First-principles data

Calculations on As$_{4}$HfLa$_{2}$Rh$_{3}$ (space group P$\bar{4}$m2, #115) with r²SCAN yield a density of states at the Fermi level of 0.28 per eV per atom. Calculations on ThAg5 (space group F-43m) with r²SCAN yield an ε$_{1}$ at 633 nm of -7.9 and an Im(ε) at 633 nm of 17. With r²SCAN, we obtain for the neutral Vac$_{\mathrm{Cr}}$ defect in CrRh$_{2}$Te$_{4}$ (space group C2/m, #12) a total magnetic moment change ΔM upon vacancy formation of 4.35 μ_B. With MACE-MPA-0 (machine-learned potential), we obtain for HfPbZr (space group P4/nmm, #129) (in the unit cell of HfZrSn) a softest optical mode frequency at q = 0 (negative if unstable) of 48.11 cm^-1. With GGA-PBEsol, we obtain for the W$_{\mathrm{Cu}}$ defect in L21 AlCu$_{2}$Ti (1/16 substitution) an energy of substitution of 1.2 eV. With r2SCAN+rVV10, we obtain for Ibam SiSe2(010) on F-43m GaAs(110) an ideal work of separation (W$_{sep}$) of 0.162 J/m², a shortest nearest-neighbor distance across the interface of 3.54 Å and an interfacial dipole of -0.0825 eV. Calculations on lithium hexafluorosilicate (space group P321, #150) with r2SCAN shifted to the HSE06 gap yield a direct optical absorption onset E$_{onset}$ at 1 μm⁻¹ of 11.35 eV, a computed absorption onset energy minus bandgap of 0.33 eV, a direct optical absorption onset E$_{onset}$ at 10 μm⁻¹ of 11.74 eV, a direct absorption coefficient at 589 nm of 0.00 per μm and a theoretical maximum power conversion efficiency of a 0.5 μm thick solar cell from direct absorption of 0.0 %. Calculations on the (101) surface of LiSrAs (space group Pnma) with r2SCAN+rVV10 yield a specific surface energy of 0.9 J/m². With LDA, we obtain for Mn8CN (space group Fm-3m, #225) a D(E) averaged from about 0.2 eV below to about 0.2 eV above E$_{F}$ of 1.370 states/eV per atom, a spin polarization near the Fermi level of 12.28 % and a largest local magnetic moment (spin contribution) of 3.186 μ_B. Calculations on lutetium hafnate (space group C2/m, #12) with HSE yield a phonon thermal conductivity along a at 300 K from the BTE with HSE06 force constants of 5.74 W m-1 K-1, a lattice thermal conductivity κ$_{b}$ at 300 K from HSE06 BTE calculations of 5.35 W m-1 K-1, a HSE06 lattice thermal conductivity κ$_{lat}$ in the c direction at 300 K from the phonon Boltzmann equation of 5.30 W m-1 K-1, a cutoff MFP giving half of the total lattice thermal conductivity at 300 K by the BTE with the HSE06 hybrid functional of 39.2 nm, a HSE06-BTE average κ$_{lat}$ at 300 K with no isotope scattering of 5.47 W m-1 K-1 and a 4-phonon scattering normalised by total scattering for heat-transporting modes at 300 K (phonon Boltzmann equation, HSE06 hybrid DFT) of 12.4 %. Calculations on Cl$_{5}$InKPu (space group P$\bar{1}$, #2) with r2SCAN+rVV10 yield a V/N of 31 Å³/atom. With r2SCAN+rVV10, we obtain for MnSb2F12 (space group P-1) a mass per unit volume of 4.39 g/cc, an E$_{hull}$ (compound itself excluded from the hull) of -28 meV per atom and an atomization energy per atom of 3.88 eV per atom. Calculations on the F$_{\mathrm{O}}$ defect in alpha-zinc metaphosphate (space group C2/c, #15) (at (0.15, 0.26, 0.19), Wyckoff 8f) with r2SCAN with HSE06 band edges yield a zero-phonon line for hole capture in charge state -1 of 4.35 eV, a relaxation energy E$_{rel}$ (hole capture, initial charge -1) of 1.96 eV, a mean energy of the phonons coupled to hole capture by a centre of charge -1 of 62 meV, a S (Huang–Rhys, lower bound) for h⁺ capture at q = -1 of 31.9, a classical activation energy for non-radiative capture of a hole by the defect with charge -1 of 0.72 eV and a vertical emission energy for radiative hole capture by the -1 state of 2.38 eV. Calculations on CGe$_{2}$Mn$_{6}$N (space group P$\bar{4}$m2, #115) with r²SCAN yield a net magnetization of 0.0 μ_B/atom. With rVV10, we obtain for chromium dioxide (space group R3m, #160) a softest optical mode frequency at q = 0 (negative if unstable) of 445.0 cm^-1. With r²SCAN, we obtain for CuO$_{12}$Ru$_{3}$Sr$_{4}$ (space group Im$\bar{3}$m, #229) a log-log slope of magnetic moment versus volume of 0.73 and a bulk modulus (K) of 160 GPa. With r²SCAN, we obtain for YPd2Zn5 (space group Immm) a number of electrons in occupied 4d states per Y atom of 2.3, a DOS-weighted average of E − E$_{F}$ over occupied Y 4d states of -2.13 eV, a number of electrons in occupied 4d states per Pd atom of 9.5, a DOS-weighted average of E − E$_{F}$ over occupied Pd 4d states of -3.41 eV, a number of electrons in occupied 3d states per Zn atom of 10 and a DOS-weighted average of E − E$_{F}$ over occupied Zn 3d states of -7.40 eV. Calculations on Ca$_{8}$IrPd$_{2}$ (space group C2/m, #12) with r²SCAN yield a N(E$_{F}$) with SOC of 0.55 per eV per atom. Calculations on La2MgHfO6 (space group R-3) with HSE yield a computed lowest direct bandgap of 6.34 eV, a computed band gap including spin-orbit coupling of 6.27 eV and a computed direct band gap with SOC of 6.29 eV. Calculations on Ti5Ga2Sn2 (space group P21/c) with r²SCAN yield a N(E$_{F}$) with SOC of 0.65 per eV per atom. Calculations on a random alloy of Nb3Te0.5Sb0.5 (space group Pm-3n) with r²SCAN yield a V/N of 18 Å³/atom. Calculations on AlAuSe$_{2}$ (space group Ibam, #72) with r2SCAN+rVV10 and r2SCAN yield a mean polar LO phonon energy of 42 meV. With r2SCAN + spin-orbit coupling, we obtain for free holes in α-zinc orthovanadate a highest power factor normalised by the relaxation time at 300 K of 8.8 ×10¹⁰ W/(m K² s), a highest power factor normalised by the relaxation time at 600 K of 21 ×10¹⁰ W/(m K² s) and a highest power factor normalised by the relaxation time at 900 K of 27 ×10¹⁰ W/(m K² s). Calculations on Ag$_{2}$CdSeSiTe$_{3}$ (space group Cm, #8) with r2SCAN + spin-orbit coupling (remark: The undoped crystal's own electrons and holes change the coefficient by 10 μV/K or more up to 10¹⁸ per cm³ at 600 K and up to 10¹⁹ at 900 K, and the second set's often at heavier doping and lower temperature too. Those values hang on the gap, and on giving electrons and holes the same relaxation time. r2SCAN usually makes a gap too narrow. HSE06 gives these bands a gap of 1.01 eV) yield an intrinsic carrier concentration n$_{i}$ at T = 300 K of 3.1e+13 per cm³, an intrinsic carrier concentration n$_{i}$ at T = 600 K of 4.1e+16 per cm³ and an intrinsic carrier concentration n$_{i}$ at T = 900 K of 7.2e+17 per cm³. Calculations on Sr2Au4Zn3Al (space group P-4m2) with r²SCAN yield a CIELAB lightness of 87, a CIELAB a* of 0.00, a b* value of 3 and a C*$_{ab}$ of 3. Calculations on Ag$_{2}$BaMgNb$_{2}$O$_{8}$ (space group P$\bar{3}$, #147) with HSE06+BSE yield a ground-state direct-exciton binding energy of 0.712 eV and a n(589 nm) with excitonic effects of 2.116. Calculations on Fe$_{3}$Ga (space group Immm, #71) (uniaxial [010] strain of +2%) with PBEsol+SOC yield a net magnetization of 1.7 μ_B/atom. Calculations on C$_{3}$Nb$_{4}$V$_{2}$ (space group P31m, #157) with r²SCAN yield an E$_{f}$ of -0.6 eV per atom. Calculations on Cl$_{4}$H$_{2}$Sn$_{2}$ (space group P2$_{1}$/c, #14) with r2SCAN+rVV10 yield an E$_{f}$ of -0.7 eV per atom. Calculations on beta-bismuth arsenate with PET-OMAD-S (machine-learned potential) yield a Voigt–Reuss–Hill shear modulus of 43.95 GPa, a Hill-averaged Young's modulus of 118.7 GPa, an elastic constant C$_{11}$ of 201.4 GPa, an elastic constant C$_{12}$ of 128.6 GPa, an elastic constant C$_{13}$ of 92.07 GPa and an elastic constant C$_{33}$ of 173.6 GPa. Calculations on CuSiZr (space group P4/nmm, #129) with r²SCAN yield a density of states at the Fermi level of 0.36 per eV per atom. Calculations on CdPb$_{3}$Zr$_{5}$ (space group P6$_{3}$/mcm, #193) with r²SCAN yield a bulk resistivity times mean free path along the axis where the product is largest of 46.5 ×10⁻¹⁶ Ω m².